With r²SCAN+rVV10, we obtain for Mn2Se3S in P-3m1 a modulus of rigidity (G) of 20.5 GPa, an E of 51.8 GPa, a Poisson's ratio σ of 0.26, a ρ of 5.18 g/cm3, a hydrostatic bulk modulus of 28.0 GPa and a universal anisotropy index A^U of 3.9. With DFT (r2SCAN), we obtain for the manganese titanium silicide Mn<sub>2</sub>TiSi in P4/mmm a R at λ = 450 nm of 50 %, a R at λ = 550 nm of 52 %, a R at λ = 633 nm of 53 % and a R at λ = 650 nm of 53 %. Calculations on intermetallic Pd<sub>2</sub>Pt<sub>3</sub>Ag in P-3m1 with r²SCAN + SOC yield an Ag orbital moment for magnetization along the c axis of 0.000 Bohr magnetons and a m<sub>L</sub>(Ag) with spins along the a direction of -0.003 Bohr magnetons. Calculations on a substitutional tin impurity at the palladium site (Sn<sub>Pd</sub>) (site 2 of 2) in TiAl3-type TaPd<sub>3</sub> (1 in every 27 substituted) with r²SCAN+D3(BJ)+SOC (remark: doubtful: it includes the strain energy of another functional's geometry) yield a substitutional energy of 1.22 eV.